Calculated properties

Compound & Symmetry & Method & Remark & Result \\
\hline
Si2GeSn & P3m1 & GFN1-xTB (tight binding) & - & unit cell volume (4 atoms) 98.20 Å³ \\
YSc$_{2}$N$_{3}$ & P$\bar{3}$m1, #164 & PBEsol & - & unit cell volume (Z = 1) 73.06 Å³ \\
CsCd4N2As & P4/mmm & optPBE-vdW & - & unit cell volume (Z = 1) 187.5 Å³; volume per atom 23.44 Å³ \\
InSb$_{3}$S$_{2}$Te$_{4}$ & Pm, #6 & SevenNet-0+D3(BJ) (machine-learned potential) & - & unit-cell volume (10 atoms) 284.5 Å³ \\
Na$_{3}$Ca$_{3}$Sb$_{2}$Bi & P$\bar{6}$2m, #189 & PBEsol & - & volume of the unit cell 258.4 Å³; number of atoms in the cell 9 \\
rock-salt zinc sulfide & - & PBEsol & - & volume of the unit cell (8 atoms) 126.1 Å³; volume per atom 15.77 Å³ \\
Sb$_{2}$TeS$_{2}$ & R$\bar{3}$m, #166 & r2SCAN+rVV10 & - & cell volume V (hexagonal axes) 404.7 Å³; number of atoms in the cell 15; volume per atom 26.98 Å³ \\
Ca$_{3}$Ta$_{2}$O$_{3}$Se$_{4}$ & P6$_{3}$, #173 & r²SCAN & - & cell volume V 484.5 Å³; number of atoms in the cell 24 \\
K$_{2}$OsO$_{2}$Br$_{3}$Cl & Fmm2, #42 & MS0 & - & volume of the unit cell (36 atoms) 970.5 Å³; volume per atom 26.96 Å³ \\
Mg$_{4}$O(SO$_{4}$)$_{3}$ & P$\bar{4}$3m, #215 & r²SCAN & - & unit cell volume (20 atoms) 473.4 Å³ \\
Mg$_{5}$ZnCdSe$_{7}$ & Imm2, #44 & PBEsol & - & unit-cell volume (28 atoms) 568.6 Å³ \\
LiVS$_{3}$ & Cm, #8 & r²SCAN & - & unit-cell volume 225.3 Å³; number of formula units Z 2 \\
TiNbMn$_{4}$ & F$\bar{4}$3m, #216 & LDA & doubtful & unit-cell volume (24 atoms) 291.1 Å³ \\
chalcopyrite MgSnAs$_{2}$ & - & LDA & - & cell volume V (Z = 4) 426.7 Å³ \\
Cd₄SSeTe₂ & P-42m, tetragonal & LDA & - & cell volume V 236.5 Å³; number of formula units Z 1 \\
NiCuSb2 & P-3m1 & r²SCAN & - & volume of the unit cell 73.08 Å³; number of atoms in the cell 4; volume per atom 18.27 Å³ \\